Calculated properties

PET-OMat-S+D3(BJ) (machine-learned potential) run on MgIn2S4 in R-3m, no. 166 finished: unit cell volume (hexagonal axes) = 494.9 Å³, number of atoms in the cell = 21, volume per atom = 23.57 Å³
r²SCAN run on Cr3Mn4 in I4/mmm, no. 139 finished: unit cell volume = 151.7 Å³, number of formula units Z = 2, volume per atom = 10.84 Å³
SCAN run on zircon-type CeVO4 finished: unit cell volume (Z = 4) = 348.5 Å³, volume per atom = 14.52 Å³
r²SCAN run on Ga3Al3Sb4As2 in Pmm2, no. 25 finished: unit cell volume (12 atoms) = 324.2 Å³
PET-OMAD-S (machine-learned potential) run on Cs3Rb2AuSb2 in R-3m, no. 166 finished: unit cell volume (hexagonal axes, Z = 3) = 989.8 Å³
PET-OMat-S (machine-learned potential) run on AlGe2Sb in I-42d finished: unit cell volume = 436.2 Å³, number of formula units Z = 4, volume per atom = 27.26 Å³
DFT-LDA run on Ca3SnSe4 in Pmmm, no. 47 finished: unit cell volume (Z = 1) = 199.7 Å³
r²SCAN run on Li3TlF6 in P-3c1, no. 165 finished: unit cell volume (60 atoms) = 662.4 Å³
r²SCAN+D3(BJ) run on Ge4As3PSe4 in P1, no. 1 finished: unit cell volume (12 atoms) = 294.6 Å³, volume per atom = 24.55 Å³
GGA-PBE run on LaYAl2O6 in P4/mmm, no. 123 finished: unit cell volume = 107.0 Å³, number of atoms in the cell = 10
PET-OMAD-S+D3(BJ) (machine-learned potential) run on Zn5S4Te in R3m finished: unit cell volume (hexagonal axes) = 605.9 Å³, number of atoms in the cell = 30, volume per atom = 20.20 Å³
r²SCAN+rVV10 run on O1-LiTiS2 finished: unit cell volume = 63.56 Å³, number of formula units Z = 1
PET-OMAD-S+D3(BJ) (machine-learned potential) run on Zn2Cd2SeS3 in P1, no. 1 finished: unit cell volume = 168.6 Å³, number of formula units Z = 1
AM05 run on Co2PdNi3As3 in Amm2, no. 38 finished: unit cell volume (18 atoms) = 219.6 Å³, volume per atom = 12.20 Å³
r²SCAN+rVV10 run on Mn2CrHf2N5 in R3m, no. 160 finished: unit cell volume (hexagonal axes) = 325.5 Å³, number of atoms in the cell = 30, volume per atom = 10.85 Å³
HSE06+D3 run on Sr2CaBr6 in C2/m finished: unit cell volume (18 atoms) = 623.4 Å³, volume per atom = 34.63 Å³